Computed values

## PrClF2 (Pnma)
r2SCAN+rVV10 results
cell volume (16 atoms): 281.4 Å³

## Li3RuNi3O8 (R-3m)
PET-OMat-S (machine-learned potential) results
cell volume (hexagonal axes, Z = 3): 445.7 Å³